First-principles data

InCr2VO6 [R3] by r2SCAN+U → V/N 11 Å3/atom
Fr₃TiCl₆ [No. 15] by r2SCAN+U+rVV10 → spontaneous magnetization 0.031 T
Cs₂Ba₂US₆ [No. 12] by r2SCAN+rVV10 shifted to the HSE06 gap → long-wavelength refractive index 2.08, electronic dielectric constant 4.32, index of refraction n for 589 nm light 2.23, long-wavelength Δn 0.088, birefringence at a wavelength of 589 nm 0.129, direct absorption edge (α = 1 μm⁻¹) 2.79 eV
Sc₄GeTe₄ [No. 12] by r2SCAN+rVV10 → Sc-3d N(E_F) per eV per Sc atom 0.13, Ge-4s N(E_F) per eV per Ge atom 0.00, Ge-4p N(E_F) per eV per Ge atom 0.063, Te-5s N(E_F) per eV per Te atom 0.00, Te-5p N(E_F) per eV per Te atom 0.049
Al₂TeSCl₂ [No. 8] by r2SCAN+SOC → spin splitting of the valence band 21 meV, valence-band spin-splitting strength α_v 0.62 eV Å, spin-splitting energy ΔE (CB) 0.00 meV, spin-splitting strength α in the conduction band 0.14 eV Å
MgPd4Pt4 [I4/mmm] by PET-OMat-S (machine-learned potential) → formation enthalpy -0.3 eV atom⁻¹
ZrPdSn [F-43m], at 600 K by r2SCAN → median mean free path Λ of thermal energy carriers 22 nm, v_median of heat-carrying phonons 2.5 km s⁻¹, median τ_ph (heat carriers) 8.0 ps
NaTl₂NpCl₆ [No. 12] by r2SCAN+U → spontaneous magnetization 0.15 T
NaSbF₆ [No. 206], (110) slab by r2SCAN → surface ionization energy 10.5 eV
Zr₆AgBi₂ [No. 189] by r2SCAN → ε_1 at 633 nm 2.8, imaginary part of the dielectric constant at a wavelength of 633 nm 22
α-Mg₂GeO₄, temp. 300 K by r2SCAN → κ_ph ∥ a 5.3 W/mK, κ_L,b 9.0 W/mK, c-axis phonon thermal conductivity k_ph 9.9 W/mK
MnCoGe [P-62m] by r2SCAN → mean Mn Bader volume 10.8 Å3, mean Co Bader volume 12.5 Å3, mean Ge Bader volume 14.7 Å3
RbAgCdTe₂ [No. 119] by HSE06 → calculated band-gap energy 1.7 eV
NaZnInF₄ [No. 11] by r2SCAN → Zn 3d orbital occupancy per atom 9.9, barycentre of the filled part of the Zn 3d band referenced to the valence band edge E_v -4.88 eV, In 5s orbital occupancy per atom 1.2, barycentre of the filled part of the In 5s band referenced to the valence band edge E_v -2.57 eV, In 5p orbital occupancy per atom 1.0, barycentre of the filled part of the In 5p band referenced to the valence band edge E_v -2.53 eV
Au3SnP7 [P21/m], holes by r2SCAN+SOC (remark: The undoped crystal's own electrons and holes change the coefficient by 10 μV/K or more up to 10¹⁹ per cm³ at 300 K, up to 10²⁰ at 600 K and up to 10²⁰ at 900 K, and the second set's often at heavier doping and lower temperature too. Those values, of which some even have their sign reversed, hang on the gap, and on giving electrons and holes the same relaxation time. r2SCAN usually makes a gap too narrow. HSE06 gives these bands a gap of 0.47 eV) → peak thermoelectric power factor per relaxation time at 300 K 8.7 ×10¹⁰ W/(m K² s), peak thermoelectric power factor per relaxation time at 600 K 19 ×10¹⁰ W/(m K² s), peak thermoelectric power factor per relaxation time at 900 K 28 ×10¹⁰ W/(m K² s)
Zn2InSn2 [P4/mbm] by r2SCAN → free-carrier plasma frequency 7.46 eV, Fermi-surface rms average of v_F 11.3 ×10⁵ m/s, resistivity–mean free path product (ρλ) 10.5 ×10⁻¹⁶ Ω m², minimum unscreened plasma frequency 7.25 eV, maximum Drude plasma frequency 7.85 eV, resistivity scaling figure of merit ρλ for the best axis 9.71 ×10⁻¹⁶ Ω m²
InRhO2(OH)2 [Pm], (100) surface by r2SCAN+rVV10 (remark: may be polar) → surface energy γ 1.4 J/m²
Sr2NiPt3Ga4 [P-4m2] by r2SCAN → Sr-4d N(E_F) per eV per Sr atom 0.38, Ni-3d N(E_F) per eV per Ni atom 0.83, Pt-5d N(E_F) per eV per Pt atom 0.31, Ga-4s N(E_F) per eV per Ga atom 0.071, Ga-4p N(E_F) per eV per Ga atom 0.46
Na [No. 229] by r2SCAN (remark: metallic, and in good metals electrons carry most of the heat) → electronic heat conductivity λ_e at 300 K by the Wiedemann–Franz–Lorenz law 240 W/mK, bulk-to-shear modulus ratio 2.65, longitudinal sound velocity 3.38 km s⁻¹, transverse speed of sound 1.70 km s⁻¹, average speed of sound 1.90 km s⁻¹, Debye characteristic temperature 169 K, κ_L,min 0.34 W/mK; vs experimental value: longitudinal speed of sound = 3.181 km/s (cubic, 0 K), transverse speed of sound = 1620 m/s (at 12 MHz), Debye temperature = 158 K (bcc)
Ba₂Pt₇Ga₁₂ [No. 174] by r2SCAN → Ba-5d N(E_F) per eV per Ba atom 0.28, Pt-5d N(E_F) per eV per Pt atom 0.18, Ga-4s N(E_F) per eV per Ga atom 0.041, Ga-4p N(E_F) per eV per Ga atom 0.30
Y₄MgCu [No. 216] by r2SCAN → volume dependence of the magnetic moment, ∂ln m/∂ln V 2.08, bulk modulus (K) 48.4 GPa
LaRh₃Si₂ [No. 191] by r2SCAN → second-order elastic constant C11 307 GPa, second-order elastic constant C12 89.6 GPa, second-order elastic constant C13 117 GPa, second-order elastic constant C33 353 GPa, second-order elastic constant C44 89.0 GPa
CsMnP₆O₁₈ [No. 2] by r2SCAN+U → V/N 16 Å3/atom
cubic quadruple perovskite SrMn₇O₁₂ by PBEsol → V/N 10 Å3/atom